compound & symmetry & case & functional & result \\
\hline
skippenite (Bi2TeSe2) & R-3m & Te on Se's site, in the growth that favours it most & r2SCAN+rVV10 with HSE06 band edges & defect formation energy at the valence band maximum (q = +2) -0.10 eV; defect formation energy at the valence band maximum (q = 0) 0.06 eV \\
barium lanthanum manganese nitride BaLaMnN4 & P21/m & - & r2SCAN + SOC & Eg (r2SCAN+SOC) 1.34 eV \\
Ti5VC6 & C2/m & - & r2SCAN & mean Ti on-site force constant 290 N/m; mean V on-site force constant 200 N/m; mean C on-site force constant 256 N/m \\
CaSn(PO4)2 & C2/c & - & r2SCAN & ∂Eg/∂p 69.8 meV/GPa; theoretical volume deformation potential of the band gap aV -4.88 eV; theoretical direct-gap volume deformation potential aV -4.86 eV; modulus of hydrostatic compression 69.8 GPa \\